Calculated properties

Formula  Symmetry  Method  Remark  Energy relative to the Pnma phase [meV atom⁻¹]
TlPbBr<sub>3</sub>  I4/mcm  PET-OMAD-S (machine-learned potential)  -  59.39
IrGe  P6<sub>3</sub>mc  vdW-DF-cx  doubtful: it includes the strain energy of another functional's geometry  702.5